formula; symmetry; case; method; remark; result
rhombohedral Zr2Ru3Sb2; R3m; CB electrons; HSE06 + spin-orbit coupling; -; "maximum PF/τ at 300 K 44 ×10¹⁰ W/(m K² s); maximum PF/τ at 600 K 52 ×10¹⁰ W/(m K² s); maximum PF/τ at 900 K 52 ×10¹⁰ W/(m K² s)"
rhombohedral RbLuSe2; R-3m; CB electrons; r2SCAN + spin-orbit coupling; -; "maximum PF/τ at 300 K 12 ×10¹⁰ W/(m K² s); maximum PF/τ at 600 K 34 ×10¹⁰ W/(m K² s); maximum PF/τ at 900 K 61 ×10¹⁰ W/(m K² s)"
monoclinic Zn3O(SO4)2 (zinc oxysulfate); P2_1/m; CB electrons; r2SCAN + spin-orbit coupling; -; "maximum PF/τ at 300 K 2.8 ×10¹⁰ W/(m K² s); maximum PF/τ at 600 K 7.8 ×10¹⁰ W/(m K² s); maximum PF/τ at 900 K 14 ×10¹⁰ W/(m K² s)"
orthorhombic BaGa2O4 (barium gallate); Cmc2_1; CB electrons; HSE06 + spin-orbit coupling; -; "maximum PF/τ at 300 K 2.5 ×10¹⁰ W/(m K² s); maximum PF/τ at 600 K 7.0 ×10¹⁰ W/(m K² s); maximum PF/τ at 900 K 13 ×10¹⁰ W/(m K² s)"
beta-mercuric chromate; -; p-type carriers; HSE06 + spin-orbit coupling; -; maximum PF/τ at 300 K with a Seebeck coefficient of at least 100 μV/K in magnitude 11 ×10¹⁰ W/(m K² s)
monoclinic BaAu2(SO4)4; C2/m; CB electrons; r2SCAN + spin-orbit coupling; The electrons are so heavy that they may hop rather than move in bands, which the calculation assumes; "maximum PF/τ at 300 K 2.6 ×10¹⁰ W/(m K² s); maximum PF/τ at 600 K 2.8 ×10¹⁰ W/(m K² s); maximum PF/τ at 900 K 2.9 ×10¹⁰ W/(m K² s)"
triclinic In2O(PO4); P-1; CB electrons; r2SCAN + spin-orbit coupling; -; "maximum PF/τ at 300 K 5.7 ×10¹⁰ W/(m K² s); maximum PF/τ at 600 K 16 ×10¹⁰ W/(m K² s); maximum PF/τ at 900 K 26 ×10¹⁰ W/(m K² s)"
tetragonal AlPS4 (aluminum thiophosphate); P-42c; CB electrons; HSE06 + spin-orbit coupling; -; "maximum PF/τ at 300 K 4.8 ×10¹⁰ W/(m K² s); maximum PF/τ at 600 K 11 ×10¹⁰ W/(m K² s); maximum PF/τ at 900 K 16 ×10¹⁰ W/(m K² s)"
monoclinic Sr2CaSnSe4; P2/m; p-type carriers; HSE06 + spin-orbit coupling; -; maximum PF/τ at 300 K with a Seebeck coefficient of at least 100 μV/K in magnitude 7.0 ×10¹⁰ W/(m K² s)
AgCu2NbSe4; P-42m; electrons; r2SCAN + spin-orbit coupling; -; maximum PF/τ at 300 K with a Seebeck coefficient of at least 100 μV/K in magnitude 7.1 ×10¹⁰ W/(m K² s)
rhombohedral LiSr3TaO6; R-3c; CB electrons; HSE06 + spin-orbit coupling; -; "maximum PF/τ at 300 K 17 ×10¹⁰ W/(m K² s); maximum PF/τ at 600 K 30 ×10¹⁰ W/(m K² s); maximum PF/τ at 900 K 34 ×10¹⁰ W/(m K² s)"
Au4SnP10; R3m; electrons; HSE06 + spin-orbit coupling; -; "maximum PF/τ at 300 K 4.0 ×10¹⁰ W/(m K² s); maximum PF/τ at 600 K 13 ×10¹⁰ W/(m K² s); maximum PF/τ at 900 K 24 ×10¹⁰ W/(m K² s)"
CuScHfS4; Imma; electrons; r2SCAN + spin-orbit coupling; The undoped crystal's own electrons and holes change the coefficient by 10 μV/K or more up to 10¹⁸ per cm³ at 300 K, up to 10¹⁹ at 600 K and up to 10¹⁹ at 900 K, and the second set's often at heavier doping and lower temperature too. Those values hang on the gap, and on giving electrons and holes the same relaxation time. r2SCAN usually makes a gap too narrow. HSE06 gives these bands a gap of 0.89 eV; "maximum PF/τ at 300 K with a Seebeck coefficient of at least 100 μV/K in magnitude 1.6 ×10¹⁰ W/(m K² s); maximum PF/τ at 600 K with a Seebeck coefficient of at least 100 μV/K in magnitude 4.9 ×10¹⁰ W/(m K² s)"
monoclinic BaSn2O3; C2/c; p-type carriers; r2SCAN + spin-orbit coupling; -; "maximum PF/τ at 300 K 10 ×10¹⁰ W/(m K² s); maximum PF/τ at 600 K 22 ×10¹⁰ W/(m K² s); maximum PF/τ at 900 K 36 ×10¹⁰ W/(m K² s)"
rhombohedral ordered ZnTe0.5Se0.5; R3m; CB electrons; r2SCAN + spin-orbit coupling; -; "maximum PF/τ at 300 K 1.4 ×10¹⁰ W/(m K² s); maximum PF/τ at 600 K 3.9 ×10¹⁰ W/(m K² s); maximum PF/τ at 900 K 7.1 ×10¹⁰ W/(m K² s)"
orthorhombic LiB6C; Amm2; p-type carriers; r2SCAN + spin-orbit coupling; -; "maximum PF/τ at 300 K 13 ×10¹⁰ W/(m K² s); maximum PF/τ at 600 K 45 ×10¹⁰ W/(m K² s); maximum PF/τ at 900 K 83 ×10¹⁰ W/(m K² s)"
cubic Na2HgPb; F-43m; CB electrons; HSE06 + spin-orbit coupling; -; "maximum PF/τ at 300 K 14 ×10¹⁰ W/(m K² s); maximum PF/τ at 600 K 49 ×10¹⁰ W/(m K² s); maximum PF/τ at 900 K 94 ×10¹⁰ W/(m K² s)"
CaTiGeO5; C2/c; electrons; HSE06 + spin-orbit coupling; -; "maximum PF/τ at 300 K 7.4 ×10¹⁰ W/(m K² s); maximum PF/τ at 600 K 25 ×10¹⁰ W/(m K² s); maximum PF/τ at 900 K 42 ×10¹⁰ W/(m K² s)"
trigonal SrMgZnF6; P-31c; p-type carriers; HSE06 + spin-orbit coupling; The holes are so heavy that they may hop rather than move in bands, which the calculation assumes; "maximum PF/τ at 300 K 8.2 ×10¹⁰ W/(m K² s); maximum PF/τ at 600 K 7.9 ×10¹⁰ W/(m K² s); maximum PF/τ at 900 K 6.8 ×10¹⁰ W/(m K² s)"
AgBiO3; R-3; holes; r2SCAN + spin-orbit coupling; The undoped crystal's own electrons and holes change the coefficient by 10 μV/K or more up to 10²¹ per cm³ at 300 K, up to 10²¹ at 600 K and up to 10²¹ at 900 K, and the second set's often at heavier doping and lower temperature too. Those values, of which some even have their sign reversed, hang on the overlap, and on giving electrons and holes the same relaxation time. r2SCAN can close a real gap. HSE06 gives these bands no gap; maximum PF/τ at 300 K 4.1 ×10¹⁰ W/(m K² s)
monoclinic SrZnAs2O7; P2_1/c; CB electrons; HSE06 + spin-orbit coupling; -; "maximum PF/τ at 300 K 2.7 ×10¹⁰ W/(m K² s); maximum PF/τ at 600 K 7.7 ×10¹⁰ W/(m K² s); maximum PF/τ at 900 K 14 ×10¹⁰ W/(m K² s)"
monoclinic Cu2HgGeTe3S; Cm; p-type carriers; r2SCAN + spin-orbit coupling; The undoped crystal's own electrons and holes change the coefficient by 10 μV/K or more up to 10²⁰ per cm³ at 300 K, up to 10²⁰ at 600 K and up to 10²⁰ at 900 K, and the second set's often at heavier doping and lower temperature too. Those values, of which some even have their sign reversed, hang on the overlap, and on giving electrons and holes the same relaxation time. r2SCAN can close a real gap. HSE06 gives these bands a gap of 0.27 eV; maximum PF/τ at 600 K with a Seebeck coefficient of at least 100 μV/K in magnitude 19 ×10¹⁰ W/(m K² s)
wurtzite-stannite Cu2HgSiSe4; -; CB electrons; HSE06 + spin-orbit coupling; -; maximum PF/τ at 900 K with a Seebeck coefficient of at least 100 μV/K in magnitude 6.9 ×10¹⁰ W/(m K² s)
rhombohedral BiInF6; R-3; p-type carriers; HSE06 + spin-orbit coupling; -; "maximum PF/τ at 300 K 23 ×10¹⁰ W/(m K² s); maximum PF/τ at 600 K 39 ×10¹⁰ W/(m K² s); maximum PF/τ at 900 K 47 ×10¹⁰ W/(m K² s)"